Calculated properties

## 2H-zinc(II) sulfide, +1.5% biaxial strain parallel to (0001)
PET-OMat-S (machine-learned potential) results
lowest optical phonon at the zone centre (negative if imaginary): 75.53 cm⁻¹

## Ca2 N3 P1 (space group Cmc21, No. 36)
r2SCAN results
energy of formation: -1.23 eV per atom

## F1 K5 Mo4 O14 (space group C2/c, No. 15)
r2SCAN results
density: 3.43 g/cm³
energy above competing phases: 2 meV/atom
cohesive energy: 5.12 eV/atom

## elemental ruthenium
PET-OMAD-S (machine-learned potential) results
bulk modulus: 326 GPa
experiment: bulk modulus 316 GPa